Computed values

[HSEsol] tetragonal GePtO4 (I41md): volume per atom = 9.8 Å^3/atom
[r2SCAN+D3(BJ)] monoclinic ordered Hf0.5Zr0.5S1.25Te0.75 (Pm): volume per atom = 26.1 Å^3/atom
[r²SCAN] tetragonal GaPd2Pt (P4/mmm) (remark: without LO-TO splitting): top zone-centre optical mode = 221 cm⁻¹
[HSE06] hexagonal BiCuCa (P63/mmc): calculated E_g (direct) = 0.40 eV, calculated electronic band gap E_g with SOC included = 0.00 eV